DFT results

compound; space group; functional; result
Mo2S3Se; P3m1; PET-MAD-S 1.6+D3(BJ) (machine-learned potential); cell volume (6 atoms) 110.7 Å³
ZnGa3Ge2As3Te; P-3m1; r²SCAN; "cell volume (20 atoms) 478.2 Å³; volume per atom 23.91 Å³"